According to DFT-r2SCAN, Sc11Ge10 [I4/mmm] has a calculated bandgap of 0.00 eV.
According to DFT-HSE06, Rb2Sb2SSe3 [P1] has a calculated bandgap of 2.20 eV.
At the DFT-HSE06 level, Ga3O3N [P1] shows a calculated bandgap of 2.59 eV.
At the DFT-r2SCAN level, BaCa2As2 [P-3m1] shows a calculated bandgap of 1.76 eV.
At the DFT-HSE06 level, LaAgKCl5 [C2/c] shows a calculated bandgap of 5.04 eV.
According to DFT-HSE06, ScAlCO [R-3m] has a calculated bandgap of 1.18 eV.
At the GW (G0W0 from r2SCAN) level, PbSr3S4 [P4/mmm] (lattice fixed to that of Sr3CaS4) shows a calculated bandgap of 2.21 eV.
According to DFT-PBEsol, RuP4 [C222_1] has a calculated bandgap of 0.68 eV. Measurements on RuP4 (r, CdP4 type, P21/c) find a band gap of 0.38 eV (powder, 300 to 500 K, thermal gap, twice the resistivity activation energy, resistivity vs temperature).
According to DFT-HSE06, C15H15NO [P2_1] has a calculated bandgap of 5.27 eV.
According to HSEsol, Zn2Pb4S3Se3 [C2/m] has a calculated bandgap of 0.60 eV.
At the DFT-r2SCAN level, Cs2HgSiSe4 [Fddd] shows a calculated bandgap of 2.18 eV.
According to RS-DDH, ThSrCl6 [R-3] (sheared by +1.5% between the [11-20] and [0001] axes) (remark: doubtful: the k-points may have missed a band edge, or a crossing of bands) has a calculated bandgap of 8.24 eV.